monoclinic ZrO2, F_O–Ca_Zr pair | HSE06 (remark: shallow levels aren't counted) | minimum stable charge -1 e
GaP (gallium phosphide), V_P–V_Ga pair | HSE06 (remark: the host may rearrange around v_Ga–v_P(-4); shallow levels aren't counted) | minimum stable charge -4 e
HfO2 (hafnium oxide) (space group No. 29), Ti_Hf–Sr_Hf pair | HSE06 (remark: shallow levels aren't counted) | minimum stable charge -4 e